1. Ca5Si3 in #140: r2SCAN αa (300 K) 14.8 ppm/°C, coefficient of linear thermal expansion (CLTE) parallel to b at 300 K 14.8 ppm/°C, αc(300 K) 12.6 ppm/°C
2. HoNiC2 in #38: r2SCAN αa (300 K) 11.0 ppm/°C, coefficient of linear thermal expansion (CLTE) parallel to b at 300 K 2.7 ppm/°C, αc(300 K) 9.6 ppm/°C
3. AgZnGaS3 in #8: r2SCAN αa (300 K) 7.9 ppm/°C, coefficient of linear thermal expansion (CLTE) parallel to b at 300 K 5.8 ppm/°C, αc(300 K) 10.1 ppm/°C
4. In2GeSe in #122: r²SCAN+rVV10 αa (300 K) 7.3 ppm/°C, coefficient of linear thermal expansion (CLTE) parallel to b at 300 K 7.3 ppm/°C, αc(300 K) 6.0 ppm/°C